DFT results

Mn5Co [#123]
functional: DFT (r2SCAN)
interband ε_2 at 3 eV: 16
interband ε_2 at 5 eV: 9.0

V5TcSi2 [#115]
functional: DFT (r2SCAN)
interband ε_2 at 0.5 eV: 87
interband ε_2 at 0.75 eV: 66
interband ε_2 at 1 eV: 60
interband ε_2 at 1.25 eV: 48
interband ε_2 at 1.5 eV: 38
interband ε_2 at 2 eV: 33

Ca3PdAu8 [#160]
functional: DFT (r2SCAN)
interband ε_2 at 0.5 eV: 62
interband ε_2 at 0.75 eV: 46
interband ε_2 at 1 eV: 42
interband ε_2 at 1.25 eV: 27
interband ε_2 at 1.5 eV: 16
interband ε_2 at 2 eV: 9.9

TaNb2Ru5B2 [#127]
functional: DFT (r2SCAN)
interband ε_2 at 0.5 eV: 2.4
interband ε_2 at 0.75 eV: 4.4
interband ε_2 at 1 eV: 13
interband ε_2 at 1.25 eV: 23
interband ε_2 at 1.5 eV: 25
interband ε_2 at 2 eV: 30